Calculated properties

Formula & Symmetry & Functional & Result \\
\hline
S1 Se1 Te2 Zr2 & P3m1, No. 156 & r2SCAN+D3(BJ) & unit cell volume 165.1 Å³; number of formula units Z 1; volume per atom 27.52 Å³ \\
orthorhombic perovskite strontium hafnate & Pnma, No. 62 & LAK & unit cell volume 278.6 Å³; number of formula units Z 4; volume per atom 13.93 Å³ \\
Cu2 Fe7 Y3 & R$\bar{3}$m, No. 166 & r²SCAN & cell volume V (hexagonal axes) 567.0 Å³; number of formula units Z 3 \\
Al1 As2 Ga5 Sb4 & P3m1, No. 156 & MACE-MPA-0 (machine-learned potential) & unit cell volume 338.9 Å³; number of atoms in the cell 12 \\